Computed values

DFT (r2SCAN) gives AgPN<sub>2</sub> [I-42d, #122] (T = 300 K) a frequency below which heat is carried (50%) of 58 cm-1 and a frequency below which heat is carried (90%) of 385 cm-1.
DFT (LDA) gives ordered Mg<sub>0.5</sub>Hg<sub>0.5</sub>S [I4<sub>1</sub>/amd, #141] a density of states within about 0.2 eV of the Fermi level of 0.133 states/eV per atom.
DFT (r2SCAN) predicts that Pt3AgAu2 [P-3m1] has an interband ε2 (3 eV) of 10 and an interband ε2 (5 eV) of 5.2.
r2SCAN+rVV10 shifted to the HSE06 gap predicts that silver(II) fluoride (AgF<sub>2</sub>) [Immm, #71] has a refractive index at 589 nm (along a) of 2.65, a refractive index at 589 nm (along b) of 1.64 and a refractive index at 589 nm (along c) of 1.93.
DFT (r2SCAN) predicts that CaHf<sub>2</sub>Ni<sub>9</sub> [R-3m, #166] has a formation energy of -0.3 eV per atom.
hybrid DFT (HSE06) gives a Hf substitutional on Zr (Hf<sub>Zr</sub>) in Y<sub>3</sub>ZrO [R-3m, #166] (site fraction 1/7) a density of states within about 0.4 eV of the Fermi level of 1.020 states/eV per atom.
r2SCAN + SOC predicts that ZrSn<sub>2</sub>Se<sub>4</sub> [Pbam, #55] (remark: The undoped crystal's own electrons and holes change the coefficient by 10 μV/K or more up to 10¹⁸ per cm³ at 600 K and up to 10¹⁹ at 900 K, and the second set's often at heavier doping and lower temperature too. Those values hang on the gap, and on giving electrons and holes the same relaxation time. r2SCAN usually makes a gap too narrow. HSE06 gives these bands a gap of 0.99 eV) has a undoped conductivity over relaxation time (600 K) of 0.013 ×10¹⁸ per Ω m s and a undoped conductivity over relaxation time (900 K) of 0.20 ×10¹⁸ per Ω m s.
DFT (r2SCAN) predicts that PtRhF6 [C2] has a field gradient Vzz (Rh) of 3.23 ×10²¹ V/m² and a field gradient's asymmetry (Rh) of 0.08.
DFT (r2SCAN) predicts that Gd4Al4O11 [Pm] has an effective density of valence states at 300 K of 1.7e+19 per cm³ and a distance to the valence top of the other spin of 0.04 eV.
DFT (r2SCAN) gives ordered SrAu<sub>2</sub>In<sub>0.5</sub>Al<sub>1.5</sub> [P-4m2, #115] a nearest neighbours (Au–Al) of 2.55 Å, a nearest neighbours (Au–In) of 2.75 Å and a nearest neighbours (Sr–Au) of 3.42 Å.
DFT (r2SCAN) predicts that Fe<sub>6</sub>CoSi [R3m, #160] has a bulk modulus of 180 GPa.
r2SCAN+rVV10 gives La<sub>5</sub>C<sub>2</sub>I<sub>9</sub> [P-1, #2] an energy above hull of 0.0 meV/atom, a cohesive energy of 4.64 eV/atom, a density of 5.43 g/cm³ and a formation energy with spin-orbit coupling of -1.527 eV/atom.
DFT (r2SCAN) gives BaCoP [Cmce, #64] a mean Bader charge (Ba) of 1.23 e, a mean Bader charge (Co) of -0.13 e and a mean Bader charge (P) of -1.10 e.
DFT (r2SCAN) gives Pd<sub>2</sub>GaAl<sub>2</sub> [P-3m1, #164] a reflectance (450 nm) of 45 %, a reflectance (550 nm) of 54 %, a reflectance (633 nm) of 60 % and a reflectance (650 nm) of 61 %.
DFT (r2SCAN) gives NiIr<sub>4</sub>Ga<sub>3</sub> [I4/mmm, #139] a site moments (Ni) of 1.07 μB and a site moments (Ir) of 0.16 μB.
DFT (r2SCAN) predicts that Chevrel-phase MgMo3Se4 [P-1] has an electron mass (at 13° from b) of 0.77 m_e, an electron mass (at 22° from c) of 1.6 m_e and an electron mass (at 25° from the normal to the bc plane) of 3.9 m_e.
r2SCAN + SOC gives electrons in β-Sn2P2O7 [P-1] a Seebeck coefficient at 600 K (doping 1e+18 per cm³) of -569 μV/K, a Seebeck coefficient at 600 K (doping 1e+19 per cm³) of -371 μV/K, a Seebeck coefficient at 600 K (doping 1e+20 per cm³) of -182 μV/K and a Seebeck coefficient at 600 K (doping 1e+21 per cm³) of -19 μV/K.
DFT (PBEsol) predicts that SrCaS2O8 [R-3] has a hole mass (harmonic mean over directions) of 2.732 m_e, a shear modulus (Hill average) of 26.60 GPa, a Young's modulus (Hill average) of 69.03 GPa, an elastic constant C11 of 96.20 GPa and an elastic constant C12 of 49.42 GPa.
DFT (r2SCAN) predicts that SrGaSbO [P6<sub>3</sub>mc, #186] has an electrons per atom (filled shells, Ga 4s) of 1.0, a band centre from the valence band top (filled shells, Ga 4s) of -6.91 eV, an electrons per atom (filled shells, Ga 4p) of 1.7, a band centre from the valence band top (filled shells, Ga 4p) of -4.32 eV, an electrons per atom (filled shells, Sb 5s) of 1.5 and a band centre from the valence band top (filled shells, Sb 5s) of -9.19 eV.
r2SCAN with HSE06 band edges gives a Rh interstitial (Rh<sub>i</sub>) in lanthanum rhodate (LaRhO<sub>3</sub>) [Pnma, #62] (in the growth limit that most favours this defect) a formation energy with Fermi level at valence band top (charge +1) of 4.33 eV, a formation energy with Fermi level at valence band top (charge 0) of 5.56 eV and a formation energy with Fermi level at valence band top (charge -1) of 7.96 eV.
DFT (r2SCAN) predicts that Y2Cu2Ga [C2/c] has a plasma frequency of 2.69 eV, a rms Fermi velocity of 3.45 ×10⁵ m/s, a resistivity times mean free path of 25.3 ×10⁻¹⁶ Ω m², a lowest plasma frequency of 2.36 eV, a highest plasma frequency of 3.12 eV and a resistivity times mean free path along best axis of 20.0 ×10⁻¹⁶ Ω m².
r2SCAN with HSE06 band edges predicts that Al on Zn's site in Ag2ZnIn2S5 [Cm] has a transition level above valence band (+1/0) of 1.22 eV and a transition level below conduction band (+1/0) of 0.02 eV.
r2SCAN+rVV10 predicts that V<sub>2</sub>CS<sub>2</sub> [P-3m1, #164] has a formation energy of -0.9 eV per atom.
DFT (r2SCAN) gives indium titanate (In<sub>2</sub>TiO<sub>5</sub>) [Pnma, #62] a highest polar longitudinal frequency of 846 cm-1.